Calculated properties

When Gd2MoO6 (C2/c) is calculated with a symmetry test for piezoelectricity, the largest ratio of the squared effective piezoelectric coefficient e<sub>31</sub>,f to the absolute permittivity is 0.0 GPa, the hydrostatic charge constant (d<sub>h</sub>) is 0.0 pC/N, the largest shear piezoelectric strain constant is 0.0 pC/N and the max. thickness-shear k² is 0.0 %.